SrRh3Sn2 (P6/mmm) by r²SCAN → resistivity times mean free path along worst axis 45.4 ×10⁻¹⁶ Ω m²
P6/mmm NbB2(10-11) on P63/mmc Cd(0001) by r2SCAN+rVV10 → work of separation 1.41 J/m², shortest distance across 2.50 Å, contact potential 0.48 eV
lanthanum diarsenide (P21/c, #14), H interstitial defect (H(i)), at the allowed chemical potentials that minimize its formation energy by r2SCAN+rVV10 with HSE06 band edges (remark: further charges may be stable) → formation energy with Fermi level at valence band top (charge +1) 1.10 eV, formation energy with Fermi level at valence band top (charge -1) 1.86 eV
CeAm2TaO6 (P21/c) by r2SCAN+U → field gradient Vzz (Ta) -6.31 ×10²¹ V/m², field gradient's asymmetry (Ta) 0.67, quadrupole coupling size (Ta) 484 MHz, highest NQR line (Ta) 98.7 MHz